First-principles data

| Compound | Space group | Method | Volume of the conventional unit cell (hexagonal axes) [Å³] | Number of formula units Z |
|---|---|---|---|---|
| rhombohedral Rb3K3TeS2Se3 | No. 146 | PET-OMat-S (machine-learned potential) | 1383 | 3 |